DFT results

r2SCAN run on Ti2Pd6Cu (Fmmm) finished: unit-cell volume (Z = 4) = 529.6 Å³
r2SCAN+D3(BJ) run on ScSiSe3 (R-3) finished: unit-cell volume (hexagonal axes, 30 atoms) = 725.5 Å³
rVV10 run on ordered HgCl1.5I0.5 (Pmm2) finished: unit-cell volume (6 atoms) = 182.5 Å³
r2SCAN run on RuRh2Pt (P4/mmm) finished: unit-cell volume (4 atoms) = 56.17 Å³
HSE06 run on KYSiSe3S (P21) finished: unit-cell volume (Z = 2) = 386.4 Å³
r2SCAN+rVV10 run on C7H5IO (P212121) finished: unit-cell volume = 659.7 Å³, number of formula units Z = 4
PBEsol run on HfTiNi2Si2 (Amm2) finished: unit-cell volume = 169.9 Å³, number of formula units Z = 2
PET-OMat-S (machine-learned potential) run on Sc3HfIr8 (R3m) finished: unit-cell volume (hexagonal axes, 36 atoms) = 608.2 Å³